compound, space group, functional, result
cubic MgMo2O4, Fd-3m, PBEsol+U, electronic contribution to the dielectric constant 4.60; ε_ionic 4.30; refractive index (RI) 2.15; optical anisotropy Δn 0.000; reflectance R (hν < E_g) 0.133; clamped-ion polarisability 11.0 Å³ per formula unit
LaAu2(SO4)4, C2/m, r²SCAN and HSE06, electronic contribution to the dielectric constant 2.97; ε_ionic 4.24; refractive index (RI) 1.72; optical anisotropy Δn 0.303; reflectance R (hν < E_g) 0.070; clamped-ion polarisability 32.3 Å³ per formula unit
anglesite (PbSO4), Pnma, r²SCAN, electronic contribution to the dielectric constant 3.51
rhombohedral CoF6Ir, R-3, HSE06, electronic contribution to the dielectric constant 2.88; refractive index (RI) 1.70; optical anisotropy Δn 0.030; reflectance R (hν < E_g) 0.067; clamped-ion polarisability 9.16 Å³ per formula unit